Simulation summary

PtSe2O8 in C2/m by optB88-vdW => hole mass (harmonic mean over directions) 4.194 m_e
BeHg2Te3 in Cmc21 by r²SCAN => hole mass (harmonic mean over directions) 0.172 m_e
Ga₂Al₅As₅Sb₂ in R3m, no. 160 by r²SCAN => hole mass (harmonic mean over directions) 0.208 m_e
Sc₂Hf₂O₇ in C2/m, no. 12 by BLYP => hole mass (harmonic mean over directions) 1.972 m_e
In2Al6P5As3 in P3m1 by rSCAN => hole mass (harmonic mean over directions) 0.330 m_e
KAg₃ZrSe₂S₂ in Cmm2, no. 35, (001) biaxial strain, ε = +2% by GLLB-SC => hole mass (harmonic mean over directions) 0.928 m_e
AlB3P3As in Cm by PBEsol => hole mass (harmonic mean over directions) 0.341 m_e
Ba6MgZnS8 in R32 by PBEsol => hole mass (harmonic mean over directions) 0.657 m_e, shear modulus (Hill average) 24.01 GPa, Young's modulus (Hill average) 61.07 GPa, elastic constant C11 86.17 GPa, elastic constant C12 29.33 GPa